First-principles data

crystal  space group  functional  result
monoclinic Ca5MgTe6  C2/m  r2SCAN+rVV10  square root of the a-axis mean-square displacement of Ca at 298 K 0.110 angstrom; RMS atomic displacement (Ca, b axis, 298 K) 0.109 angstrom; rms vibrational amplitude of calcium in the c direction at 298 K 0.110 angstrom; square root of the a-axis mean-square displacement of Mg at 298 K 0.140 angstrom; RMS atomic displacement (Mg, b axis, 298 K) 0.139 angstrom; rms vibrational amplitude of magnesium in the c direction at 298 K 0.141 angstrom
BiSnO2Br  Cmcm  HSE06  calculated VBM–CBM gap 1.79 eV
Cu2HgO4  I41/amd  r2SCAN  G 16.2 GPa; modulus of elasticity 45.0 GPa; Poisson ratio (ν) 0.39; calculated density 7.47 g cm⁻³; bulk modulus B 59.6 GPa; Ranganathan–Ostoja-Starzewski anisotropy index 20
BST50(100) [perovskite (110)]/beryllium telluride (110)  -  r2SCAN+rVV10  work per unit area to separate the interface into two free surfaces 1.46 J/m²; minimum atom–atom distance between film and substrate 1.56 angstrom; interface dipole Δ -2.06 eV